| compound | space group | theory | cell volume per atom [Å³ per atom] |
|---|---|---|---|
| InSbSe3 | #160 | r2SCAN+rVV10 | 28.8 |